wurtzite zinc(II) oxide, complex formed by Zn-site Na and Li in an interstitial position (Na_Zn–Li_i) by HSE06 (remark: shallow levels aren't counted) => only stable charge 0 e
wurtzite gallium(III) nitride, Ga-site Zr (Zr_Ga) by HSE06 (remark: shallow levels aren't counted) => only stable charge 1 e
2H-tungsten diselenide, complex formed by Se-site N and W-site Re (N_Se–Re_W) by HSE06 (remark: shallow levels aren't counted) => only stable charge 0 e
bixbyite indium sesquioxide [Ia-3], complex formed by In-site Zr and In-site Zr (Zr_In–Zr_In) by HSE06 (remark: shallow levels aren't counted) => only stable charge 2 e
zinc-blende SiGe [F-43m], Ga on Si's site next to Sb on Si's site, an ordered alloy by HSE06 (remark: shallow levels aren't counted) => only stable charge 0 e